crystal	symmetry	case	theory	result
ScTi5In2	Amm2	-	r2SCAN	electrons per atom (filled shells, In 5p) 2.9; band centre from the Fermi level (filled shells, In 5p) -2.32 eV
Hg2MnF8	C2/m	-	r2SCAN+U	energy above hull 6 meV/atom; density 6.87 g/cm³; formation energy with spin-orbit coupling -2.031 eV/atom
Y8RuAg2	C2/m	-	r2SCAN	mean Bader charge (Y) 1.14 e; mean Bader charge (Ru) -3.67 e; mean Bader charge (Ag) -2.72 e
ordered Cd0.25Mg0.75Se	Pmm2	-	r2SCAN	lowest optical phonon at the zone centre (negative if imaginary) 47.74 cm⁻¹; mean electronic relative permittivity 4.682; long-wavelength refractive index (mean over directions) 2.164
Co2Rh3Pt4	C2/m	-	r2SCAN	nearest neighbours (Co–Rh) 2.64 Å; nearest neighbours (Rh–Pt) 2.68 Å; nearest neighbours (Pt–Pt) 2.69 Å
ScZn11	I41/amd	-	r2SCAN	volume 15 Å³ per atom
C26H20B2Cl2N4O4	P-1	-	r2SCAN+rVV10	elastic constant (C11) 26.2 GPa; elastic constant (C12) 9.5 GPa; elastic constant (C13) 12.5 GPa; elastic constant (C22) 14.2 GPa; elastic constant (C23) 8.6 GPa; elastic constant (C33) 34.8 GPa
PdAuGa2	P2_1/m	-	r2SCAN	nearest neighbours (Pd–Ga) 2.60 Å; nearest neighbours (Au–Ga) 2.64 Å
ScMgZn10	Pmmm	-	r2SCAN	formation energy -0.2 eV per atom
RbAgCu2Br4	I222	-	r2SCAN+rVV10	quadrupole coupling size (Br) 122 MHz; highest NQR line (Br) 70.0 MHz
Sr5MgSeS5	Cm	-	r2SCAN	static dielectric constant 22
PdCoO2 delafossite	-	+3.6% shear strain between [1-100] and [0001]	SCAN	density of states within about 0.2 eV of the Fermi level 0.120 states/eV per atom
SrCuOSe	P63mc	-	r2SCAN	reflectance (450 nm) 10 %; reflectance (550 nm) 18 %; reflectance (633 nm) 29 %; reflectance (650 nm) 29 %
Ti3IrTe8	R-3m	-	r2SCAN+rVV10	volume 28 Å³ per atom
Sr2CoAuN	P4/mmm	-	r2SCAN	nearest neighbours (Co–N) 1.79 Å; nearest neighbours (Sr–N) 2.70 Å; nearest neighbours (Sr–Au) 3.24 Å
bismuth tantalate (BiTaO4)	C2/c	-	r2SCAN	mean Bader charge (Bi) 2.07 e; mean Bader charge (Ta) 2.98 e; mean Bader charge (O) -1.26 e